First-principles data

Zr₄Nb₂Ga₃C₃ (space group C2/c, no. 15)
functional: r²SCAN
stiffness matrix element C44: 103 GPa
stiffness matrix element C55: 102 GPa
stiffness matrix element C66: 102 GPa
stiffness matrix element C15: 0.0 GPa
stiffness matrix element C25: 0.9 GPa
stiffness matrix element C35: 0.6 GPa

magnesium orthovanadate (Mg₃V₂O₈) (space group R3̄m, no. 166), hole-type charge carriers
functional: r2SCAN + spin-orbit coupling
S at carrier concentration 1e+18 cm⁻³ and T = 300 K: 766 uV/K
S at carrier concentration 1e+19 cm⁻³ and T = 300 K: 568 uV/K
S at carrier concentration 1e+20 cm⁻³ and T = 300 K: 370 uV/K
S at carrier concentration 1e+21 cm⁻³ and T = 300 K: 174 uV/K

cadmium(II) telluride (CdTe) (space group R3̄, no. 148), (415̄0) surface plane
functional: r2SCAN+rVV10
remark: perhaps lowered by a distortion
surface energy: 0.23 J m-2

CsGdMnSe₃ (space group Cmcm, no. 63)
functional: r2SCAN+rVV10
valence-band separation E_v1 − E_v2 within the VBM spin channel: 0.00 eV

Cu(001) on LiYF4(101) (scheelite structure)
functional: r2SCAN+rVV10
interfacial spacing d: 1.91 Å

CaAs₂P (100) surface (space group P1̄, no. 2)
functional: r2SCAN+rVV10
VBM depth below vacuum: 3.70 eV

ordered Mg₀.₉₃₇₅Zn₀.₀₆₂₅ (space group P6̄m2, no. 187)
functional: r²SCAN
ε′(633 nm): -34
imaginary permittivity ε″ at 633 nm: 9.6

PbCaZnS₃ (space group Cmcm, no. 63)
functional: GGA-PBEsol
average electron effective mass: 0.36 mₑ